formula	symmetry	system	method	result
Li2CeI6	No. 162	-	r²SCAN+rVV10	volume per atom 36 A^3/atom
beta-TeI	No. 12	substitutional Sb impurity at the Te site (5-fold site), site fraction 1/12	r²SCAN+D3(BJ)	a 15.66 Å; lattice parameter b 4.214 Å; c-axis lattice parameter 12.25 Å; average of the 5 shortest interatomic distances from the doping site 3.122 Å; lattice volume change on a per-atom basis -0.297 %